Computed values

Crystal	Space group	System	Method	Remark	Relative DMFT spectral weight of the magnetic ions at the poorer gap edge (taken as 0 for no gap or a gap set by a wide band) [%]
Ca5Pd3N5	P4/mmm	double counting: fixed, bands: pbesol, kelvin: 600	PBEsol+DMFT at 600 K with a fixed double counting	-	0.00
NbV4Ga3	Im-3m	double counting: fixed, bands: pbesol, kelvin: 600	PBEsol+DMFT at 600 K with a fixed double counting	-	0.00
Er-Sc-Zr-Ru compound ErScZr2Ru4	P4/mmm, No. 123	double counting: fixed, kelvin: 600	r2SCAN+DMFT at 600 K with a fixed double counting	4f levels left out	0.00
Fe3N2S	Imm2, No. 44	j: 0.95, double counting: fixed, bands: pbesol, kelvin: 600	PBEsol+DMFT at 600 K with J = 0.95 eV and a fixed double counting	-	0.00
NiPd2Zn	I4/mmm	-	r2SCAN+DMFT at 600 K with a fixed double counting	-	0.00
lutetium iron silicide Lu2Fe3Si4	Cmcm, No. 63	double counting: fixed, bands: pbesol, kelvin: 600	PBEsol+DMFT at 600 K with a fixed double counting	-	0.00
copper molybdenum telluride Cu3MoTe4	P-43m, No. 215	-	PBEsol+DMFT at 600 K with a fixed double counting	-	0.00
zirconium tantalum nitride ZrTaN	P4/nmm, No. 129	-	r2SCAN+DMFT at 600 K	-	0.00